{"compound": "Sr2TiBiO6", "space_group": "P4/mmm", "method": "SevenNet-0 (machine-learned potential)", "unit-cell volume (10 atoms) [Å³]": 144.7}
{"compound": "Cs5KF6", "space_group": "C2/m", "method": "DFT (r2SCAN)", "unit-cell volume (24 atoms) [Å³]": 616.8}
{"compound": "Hf7TiN4", "space_group": "Imm2", "method": "r2SCAN+SOC", "unit-cell volume [Å³]": 359.2, "number of formula units Z": 2, "volume per atom [Å³]": 14.97}
{"compound": "ScCu4Cd", "space_group": "F-43m", "method": "DFT (r2SCAN)", "unit-cell volume (Z = 4) [Å³]": 341.8, "volume per atom [Å³]": 14.24}
{"compound": "baddeleyite-type HfO2", "method": "DFT (PBEsol)", "unit-cell volume (12 atoms) [Å³]": 137.0}
{"compound": "WTe8Se7O32", "space_group": "P1", "method": "DFT (r2SCAN)", "unit-cell volume [Å³]": 771.4, "number of formula units Z": 1, "volume per atom [Å³]": 16.07}
{"compound": "Mn3Ga2Ge", "space_group": "Amm2", "method": "DFT (r2SCAN)", "unit-cell volume [Å³]": 194.8, "number of atoms in the cell": 12, "volume per atom [Å³]": 16.23}
{"compound": "ordered In0.75Ga0.25P0.5As0.5", "space_group": "Amm2", "method": "DFT (PBEsol)", "unit-cell volume (16 atoms) [Å³]": 406.4}
{"compound": "PbSnSe2", "space_group": "R-3m", "method": "DFT (PBEsol)", "unit-cell volume (hexagonal axes, 24 atoms) [Å³]": 655.9}
{"compound": "In2Al5As6Sb", "space_group": "R3m", "method": "PET-OMAD-S (machine-learned potential)", "unit-cell volume (hexagonal axes) [Å³]": 1052, "number of formula units Z": 3}
{"compound": "IrRhGa4", "space_group": "P4/mmm", "method": "MS-B86bl", "unit-cell volume [Å³]": 100.9, "number of atoms in the cell": 6, "volume per atom [Å³]": 16.81}
{"compound": "CoCu", "space_group": "C2/m", "method": "MEAM (force field)", "unit-cell volume [Å³]": 139.7, "number of atoms in the cell": 12}
{"compound": "K3Ta2AsSe11", "space_group": "Cc", "method": "BEEF-vdW", "unit-cell volume (Z = 4) [Å³]": 2063}
{"compound": "Cs2NiFeS4", "space_group": "Fddd", "method": "r2SCAN+rVV10", "unit-cell volume (Z = 8) [Å³]": 1805}
{"compound": "zinc-blende GeC", "space_group": "F-43m", "method": "PET-MAD-S 1.6+D3(BJ) (machine-learned potential)", "unit-cell volume [Å³]": 94.44, "number of formula units Z": 4}
{"compound": "Cd3SnSe4", "space_group": "I-42m", "method": "r2SCAN0", "unit-cell volume [Å³]": 491.4, "number of formula units Z": 2}
{"compound": "ZrCuAl", "space_group": "P-6m2", "method": "DFT (PBEsol)", "unit-cell volume [Å³]": 99.03, "number of formula units Z": 2, "volume per atom [Å³]": 16.50}
{"compound": "CsGeB3O7", "space_group": "Pna21", "method": "r2SCAN+rVV10", "unit-cell volume [Å³]": 642.2, "number of formula units Z": 4}
{"compound": "La2MgRh2", "space_group": "P4/mbm", "method": "DFT (r2SCAN)", "unit-cell volume (10 atoms) [Å³]": 235.6}
{"compound": "CeC", "space_group": "Fm-3m", "method": "r2SCAN+rVV10", "unit-cell volume [Å³]": 138.7, "number of atoms in the cell": 8}
{"compound": "NiAu3", "space_group": "I4/mmm", "method": "vdW-DF-C09", "unit-cell volume [Å³]": 124.3, "number of atoms in the cell": 8, "volume per atom [Å³]": 15.53}
{"compound": "In4Se5S", "space_group": "P1", "method": "DFT (r2SCAN)", "unit-cell volume [Å³]": 296.3, "number of formula units Z": 1}
{"compound": "ordered Hf0.25Zr0.5Ti0.25O2", "space_group": "Amm2", "method": "MACE-MPA-0 (machine-learned potential)", "unit-cell volume (24 atoms) [Å³]": 272.0, "volume per atom [Å³]": 11.33}
{"compound": "LiLa2Ge4Si2", "space_group": "Cmmm", "method": "DFT (r2SCAN)", "unit-cell volume (18 atoms) [Å³]": 385.7, "volume per atom [Å³]": 21.43}
{"compound": "AlGaS2Te", "space_group": "P43", "method": "DFT (PBEsol)", "unit-cell volume (20 atoms) [Å³]": 500.7}
{"compound": "MgZn3Se4", "space_group": "P-43m", "method": "DFT (r2SCAN)", "unit-cell volume [Å³]": 188.8, "number of atoms in the cell": 8}
{"compound": "TaSi5C6", "space_group": "P3m1", "method": "MACE-MPA-0 (machine-learned potential)", "unit-cell volume [Å³]": 134.3, "number of formula units Z": 1, "volume per atom [Å³]": 11.20}
{"compound": "Li4Mo3O8", "space_group": "R3m", "method": "DFT (PBE)", "unit-cell volume (hexagonal axes, Z = 3) [Å³]": 438.8}
{"compound": "Hf2TaMoGe2", "space_group": "Pmc21", "method": "BEEF-vdW", "unit-cell volume [Å³]": 213.6, "number of atoms in the cell": 12}
{"compound": "Zr4N3", "space_group": "C2/m", "method": "DFT (r2SCAN)", "unit-cell volume (14 atoms) [Å³]": 194.0}
{"compound": "cubic SrTiO3", "space_group": "Pm-3m", "method": "optB88-vdW", "unit-cell volume (5 atoms) [Å³]": 60.43, "volume per atom [Å³]": 12.09}
{"compound": "Cs2HfO3", "space_group": "Cmcm", "method": "DFT (r2SCAN)", "unit-cell volume [Å³]": 516.7, "number of atoms in the cell": 24}